CaZnSe2 [Pnma] was studied in r2SCAN meta-GGA, where its net magnetic moment equals 0.00 μB/formula unit.
Within r2SCAN meta-GGA, MnFe2Si [Fm-3m] (remark: other calculations of this phase find no net moment) is found to have a net magnetic moment of 3.0 μB/formula unit.
cubic Laves phase GdAl$_{2}$ was studied in vdW-DF-cx, where its net magnetic moment equals 7.37 μB/formula unit.
tetragonal Nb$_{5}$Ge$_{3}$ was studied in rev-vdW-DF2, where its net magnetic moment equals 0.00 μB/formula unit.
Within GGA-PBE, calcite-type FeBO$_{3}$ [R-3c] (remark: in its own antiferromagnetic order) is found to have a net magnetic moment of 0.00 μB/formula unit.
Within r²SCAN+rVV10, BaLaThCu$_{2}$AuBi$_{4}$ [Cc] is found to have a net magnetic moment of 0.00 μB/formula unit.
Within r2SCAN meta-GGA, GdF$_{3}$ [P6$_{3}$/mmc] is found to have a net magnetic moment of 7.0 μB/formula unit.
Within r2SCAN meta-GGA, NaPbPdF$_{6}$ [P4$_{2}$nm] is found to have a net magnetic moment of 1.00 μB/formula unit.
Within r2SCAN meta-GGA, MnNi$_{5}$ [P4/mmm] (remark: not the ground state) is found to have a net magnetic moment of 7.23 μB/formula unit.
TiTaO$_{4}$ [Cmmm] was studied in GGA-PBEsol, where its net magnetic moment equals 0.56 μB/formula unit.
Within r2SCAN meta-GGA, BaCdTe$_{2}$ [P6$_{3}$mc] is found to have a net magnetic moment of 0.00 μB/formula unit.
BaCr2Bi2O [P4/mmm] was studied in LAK (remark: another spin order may be lower), where its net magnetic moment equals 6.01 μB/formula unit.
Within r2SCAN meta-GGA, GdZnGa [P63/mmc] is found to have a net magnetic moment of 7.43 μB/formula unit.
Within r²SCAN+rVV10, anti-Th3P4-type Gd$_{4}$Bi$_{3}$ is found to have a net magnetic moment of 29.80 μB/formula unit.
NaCoTaO$_{4}$ [P4$_{3}$22] was studied in PBE+U, where its net magnetic moment equals 0.00 μB/formula unit.
Within r²SCAN+rVV10, Y$_{3}$AsS$_{3}$ [Pm-3m] is found to have a net magnetic moment of 0.00 μB/formula unit.
Within r2SCAN meta-GGA, Na$_{2}$BaGa$_{2}$O$_{2}$N$_{2}$ [P4$_{2}$/m] is found to have a net magnetic moment of 0.00 μB/formula unit.
Fe$_{2}$Rh$_{3}$Cu [P-3m1] was studied in GGA-PBEsol, where its net magnetic moment equals 8.34 μB/formula unit.
Within r2SCAN meta-GGA, ZnGeC [P-3m1] is found to have a net magnetic moment of 0.00 μB/formula unit.
Within DFT-LDA, CaCoOS [Cmc2$_{1}$] is found to have a net magnetic moment of 0.00 μB/formula unit.
Within r2SCAN meta-GGA, Y$_{3}$Re$_{5}$In [P6$_{3}$/mmc] is found to have a net magnetic moment of 0.00 μB/formula unit.
KLiHgGe [P2$_{1}$/m] was studied in r2SCAN meta-GGA, where its net magnetic moment equals 0.00 μB/formula unit.
Within r²SCAN+rVV10, Sc$_{2}$TiPt$_{3}$ [P4/mmm] is found to have a net magnetic moment of 0.00 μB/formula unit.
Within HSE06 hybrid DFT, Chevrel-phase NpMo$_{6}$Se$_{8}$ [R-3] (remark: other calculations of this phase find no net moment) is found to have a net magnetic moment of 3.02 μB/formula unit.
Mg$_{2}$TiO$_{4}$ [I4/mmm] was studied in r2SCAN meta-GGA, where its net magnetic moment equals 0.00 μB/formula unit.
Within r2SCAN meta-GGA, Ti5Si2O [C2/c] is found to have a net magnetic moment of 0.00 μB/formula unit.
ThGe [Fm-3m] was studied in r2SCAN meta-GGA, where its net magnetic moment equals 0.00 μB/formula unit.
BaAg$_{3}$Sb$_{2}$ [P6/mmm] was studied in r2SCAN meta-GGA, where its net magnetic moment equals 0.00 μB/formula unit.
Within HSE06 hybrid DFT, Ca2MnO2Cl2 [I4/mmm] (remark: another spin order may be lower) is found to have a net magnetic moment of 5.00 μB/formula unit.
Within r²SCAN+rVV10, Tl$_{2}$CeNp$_{2}$S$_{6}$ [C2/m] is found to have a net magnetic moment of 8.00 μB/formula unit.
Within r2SCAN meta-GGA, BaZrF$_{6}$ [Fm-3m] is found to have a net magnetic moment of 0.00 μB/formula unit.
Within r2SCAN meta-GGA, LiScMo$_{3}$O$_{8}$ [P3m1] is found to have a net magnetic moment of 0.00 μB/formula unit.